Simulation summary

r2SCAN+U run on orthorhombic Mn2AmCmO6 (space group Pmn2_1) finished: bandgap calculated with spin–orbit coupling (SOC) = 0.00 eV
DFT-r2SCAN run on CrCo2Ir (space group P4/mmm) finished: bandgap calculated with spin–orbit coupling (SOC) = 0.00 eV
DFT-r2SCAN run on Sc2HfRh4Zn (space group R-3m) finished: bandgap calculated with spin–orbit coupling (SOC) = 0.00 eV
DFT-HSE06 run on tetragonal GaBi (space group P4/nmm) finished: bandgap calculated with spin–orbit coupling (SOC) = 0.00 eV
r2SCAN+rVV10 run on CaLa2YTe4 (space group P2/m) finished: bandgap calculated with spin–orbit coupling (SOC) = 0.00 eV
DFT-r2SCAN run on tetragonal YMg2Sn (space group P4/mmm) finished: bandgap calculated with spin–orbit coupling (SOC) = 0.00 eV
HSE06+D3 run on triclinic Ga12TeS11 (space group P1) finished: bandgap calculated with spin–orbit coupling (SOC) = 1.91 eV, theoretical density = 4.22 g cm⁻³, energy relative to competing phases = 13 meV/atom
DFT-HSE06 run on ZnSn(Sb1−xAsx)2 (x = 0.625) (space group I-42d), substitutionally disordered alloy finished: bandgap calculated with spin–orbit coupling (SOC) = 0.35 eV, calculated bowing constant of the band gap = 0.85 eV
DFT-HSE06 run on rhombohedral ordered Zr0.75Ti0.25SnO3 (space group R3m) finished: bandgap calculated with spin–orbit coupling (SOC) = 3.47 eV, theoretical density = 5.82 g cm⁻³, energy relative to competing phases = 152 meV/atom
DFT-r2SCAN run on W2GaSi3 (space group P4mm) finished: bandgap calculated with spin–orbit coupling (SOC) = 0.00 eV
r2SCAN+rVV10 run on Pt2Bi5 (space group C2/c) finished: bandgap calculated with spin–orbit coupling (SOC) = 0.00 eV
DFT-r2SCAN run on orthorhombic ScIrSn2 (space group Cmcm) finished: bandgap calculated with spin–orbit coupling (SOC) = 0.00 eV
DFT-r2SCAN run on In7Ga8Al16IrO48 (space group P1) finished: bandgap calculated with spin–orbit coupling (SOC) = 1.43 eV
DFT-r2SCAN run on monoclinic Sc6SbP2S3 (space group C2/m) finished: bandgap calculated with spin–orbit coupling (SOC) = 0.00 eV
DFT-r2SCAN run on hexagonal ordered Ta2Sn0.5Ge0.5C (space group P-6m2) finished: bandgap calculated with spin–orbit coupling (SOC) = 0.00 eV
DFT-r2SCAN run on CaNi2Ir3 (space group P6/mmm) finished: bandgap calculated with spin–orbit coupling (SOC) = 0.00 eV